DFT results

We ran r2SCAN on Ag₂AlBS₄ (I4̄) ((001)-plane biaxial strain: -0.75%) and found that its calculated smallest valence-to-conduction band gap at the same k-point is 2.761 eV.
When Ba₂LuZrHO₅ (I4mm) is calculated with r2SCAN+U ΔSCF, scaled to measurement, the est. first 4f-to-5d transition energy of Ce(III) in absorption is 2.29 eV.
When Ni2Ir (I4/mmm) is calculated with r2SCAN, the zz component of the Ni electric-field-gradient tensor in its principal axis system is -2.21 ×10²¹ V/m², the asymmetry parameter of the electric field gradient at Ni is 0.00, the abs(C_Q) for Ni is 8.67 MHz and the highest zero-field quadrupole resonance frequency of the Ni nuclei is 4.33 MHz.
When diffusion of interstitial N in wurtzite beryllium oxide (singly negative) is calculated with HSE06 (remark: this method missed its lab check), the energy barrier for migration in three dimensions is 1.89 eV.
We ran r2SCAN + spin-orbit coupling on p-type transport in HgCd₄Se₅ (R3m) (remark: The undoped crystal's own electrons and holes change the coefficient by 10 μV/K or more up to 10¹⁸ per cm³ at 600 K and up to 10¹⁹ at 900 K, and the second set's often at heavier doping and lower temperature too. Those values, of which some even have their sign reversed, hang on the gap, and on giving electrons and holes the same relaxation time. r2SCAN usually makes a gap too narrow. HSE06 gives these bands a gap of 0.86 eV) and found that its largest ratio of power factor to scattering time at 300 K with a thermopower of at least 100 μV/K in magnitude is 2.8 ×10¹⁰ W/(m K² s) and its largest ratio of power factor to scattering time at 600 K with a thermopower of at least 100 μV/K in magnitude is 10 ×10¹⁰ W/(m K² s).
When TiFePd₄ (Cmmm) is calculated with r2SCAN, the unscreened Drude plasma energy is 4.85 eV, the smallest principal value of unscreened ħω_p is 3.58 eV, the lowest plasmon energy is 9.05 eV, the plasmonic quality factor −ε_1/ε_2 at 633 nm is 0.07, the solar energy absorption of an opaque layer is 37 % and the luminous transmittance of a 10 nm thick film is 16 %.
We ran PET-OMat-S+D3(BJ) (machine-learned potential) on KLi₅Bi₂ (P3m1) and found that its volume per atom is 24.3 Å³/atom.
When CrIr₃ (Pm3̄m) is calculated with r2SCAN, the total DOS at the Fermi energy calculated with SOC is 0.72 per eV per atom and the E_coh with spin-orbit coupling is 5.92 eV/atom.
We ran r2SCAN on Fr₂KAm₂Si₄O₁₄ (Cmmm) and found that its Am 6d projected DOS at the Fermi level (states/eV per Am atom) is 0.004, its Am 5f projected DOS at the Fermi level (states/eV per Am atom) is 0.27, its Si 3p projected DOS at the Fermi level (states/eV per Si atom) is 0.001 and its O 2p projected DOS at the Fermi level (states/eV per O atom) is 0.012.
We ran r2SCAN+rVV10 on non-crystalline As₂₆Sb₄₀Se₃₄ (remark: a learned potential made the glass; its conductivities tend to be high) and found that its Cahill–Pohl κ_min at 300 K is 0.31 W/m·K, its glass-limit thermal conductivity from Cahill's formula for T ≫ Θ_D is 0.31 W/m·K, its longitudinal sound velocity v_l is 2.54 km s⁻¹ and its shear sound velocity is 1.38 km s⁻¹.
When Y₃PtIn₃Sn₂ (P6̄2m) is calculated with r2SCAN, the total DOS at the Fermi energy calculated with SOC is 0.49 per eV per atom.
We ran r2SCAN on YCrS₃ (Pnma) and found that its volume per atom is 19.1 Å³/atom.
When Hf6NiIr5 (Immm) is calculated with r2SCAN, the zz component of the Ni electric-field-gradient tensor in its principal axis system is -1.27 ×10²¹ V/m², the asymmetry parameter of the electric field gradient at Ni is 0.21, the abs(C_Q) for Ni is 4.97 MHz and the highest zero-field quadrupole resonance frequency of the Ni nuclei is 2.50 MHz.
When NbWMo₂ (Imm2) is calculated with BEEF-vdW, the calculated energy band gap is 0.00 eV.
When RbCe(SO4)2·H2O (P21/c) is calculated with r2SCAN+U, the incompressibility is 34 GPa.
When Au₃P₁₁ (Cm) (at T = 300 K) is calculated with r2SCAN, the cubic force at classical thermal amplitudes (% of harmonic) is 17, the Γ_4ph as a percentage of Γ_total for heat-carrying phonons is 17 and the percentage contribution of tunneling to thermal conductivity is 19.
When amorphous Hf0.6Si0.4O2 on GaAs is calculated with dielectric-dependent PBE0 (remark: a learned potential made the glass; this method failed its lab check), the calculated band-gap energy of the gate insulator is 7.374 eV.
When TiAlB₄ (Immm) is calculated with r2SCAN, the shortest B–B bond length is 1.72 angstrom, the distance between the nearest aluminum and boron atoms is 2.38 angstrom and the distance between the nearest titanium and boron atoms is 2.38 angstrom.
We ran r2SCAN+rVV10 shifted to the HSE06 gap on C₁₁H₁₂OS₂ (P1̄) and found that its static refractive index n(0) is 1.84, its optical permittivity ε_opt is 3.37, its refractive index at 589 nm is 1.88, its Δn (long-wavelength limit) is 0.270, its birefringence at a wavelength of 589 nm is 0.305 and its Abbe number V_d is 22.
We ran PET-OMat-S (machine-learned potential) on NbMoRh2Al4 (P-4m2) and found that its frequency of the lowest Γ-point optical mode (negative values denote imaginary frequencies) is 95.05 1/cm.
When NbMnFeSn (F4̄3m) is calculated with r2SCAN, the real part ε_1 of the complex permittivity for 633 nm light is 1.8 and the imaginary relative permittivity (2nk) at 633 nm is 19.
We ran r2SCAN+U on CaZn₃V₄O₁₂ (P1̄) and found that its μ_0M is 0.23 T.
We ran r2SCAN+rVV10 on FrPd₂S₃ (R3̄m) and found that its zz component of the Fr electric-field-gradient tensor in its principal axis system is -16.9 ×10²¹ V/m², its asymmetry parameter of the electric field gradient at Fr is 0.00, its zz component of the S electric-field-gradient tensor in its principal axis system is -4.09 ×10²¹ V/m², its asymmetry parameter of the electric field gradient at S is 0.76, its abs(C_Q) for S is 6.86 MHz and its highest zero-field quadrupole resonance frequency of the S nuclei is 3.75 MHz.
We ran r2SCAN+rVV10 on C₁₂H₁₅NO₅ (P2₁) and found that its modulus of rigidity is 5.6 GPa, its elastic modulus is 14.9 GPa, its Poisson's ratio σ is 0.33, its ρ_calc is 1.55 g/cm^3, its hydrostatic bulk modulus is 13.9 GPa and its elastic anisotropy index Aᵁ is 16.
When CsInAs₄ (C2) is calculated with r2SCAN+rVV10, the E_form is -0.38 eV/atom.
When C₁₁H₁₄Cl₂O (P2₁) is calculated with r2SCAN+rVV10, the E_hull is 183 meV atom⁻¹, the crystal binding energy relative to isolated atoms is 4.54 eV/atom and the ρ_calc is 1.46 g/cm^3.
We ran r2SCAN+rVV10 on CuMn₂InSe₄ (I4̄2m) and found that its E_hull is 17 meV atom⁻¹, its crystal binding energy relative to isolated atoms is 3.78 eV/atom and its ρ_calc is 5.16 g/cm^3.
When La2Ni2In3 (C2/m) is calculated with r2SCAN, the unscreened Drude plasma energy is 3.42 eV, the smallest principal value of unscreened ħω_p is 3.19 eV, the lowest plasmon energy is 12.08 eV, the plasmonic quality factor −ε_1/ε_2 at 633 nm is 0.20, the solar energy absorption of an opaque layer is 41 % and the luminous transmittance of a 10 nm thick film is 25 %.
We ran r2SCAN on K₄CePa₃O₁₂ (Im3̄m) and found that its distance between the nearest protactinium and oxygen atoms is 2.12 angstrom, its distance between the nearest cerium and oxygen atoms is 2.24 angstrom and its distance between the nearest potassium and oxygen atoms is 3.08 angstrom.
We ran r2SCAN+rVV10 on La₄Zn₃Bi₈ (I4̄2m) and found that its modulus of rigidity is 29.7 GPa, its elastic modulus is 75.6 GPa, its Poisson's ratio σ is 0.27, its ρ_calc is 9.23 g/cm^3, its hydrostatic bulk modulus is 53.8 GPa and its elastic anisotropy index Aᵁ is 0.69.
We ran r2SCAN shifted to the HSE06 gap on 39H-SiC (P3m1) and found that its absorption threshold for vertical transitions at α = 1 μm⁻¹ is 4.65 eV, its calculated absorption edge offset above E_g is 1.85 eV, its absorption threshold for vertical transitions at α = 10 μm⁻¹ is 5.43 eV, its direct contribution to the absorption coefficient at 589 nm is 0.00 per μm and its maximum theoretical PV efficiency for a 0.5-micrometer-thick absorber (direct absorption only) is 0.0 %.
When TiNb₅C₂N₄ (P1) is calculated with r2SCAN+D3(BJ)-ATM, the density of electronic states g(E) within roughly 0.4 eV on either side of the Fermi level is 0.379 states/eV per atom.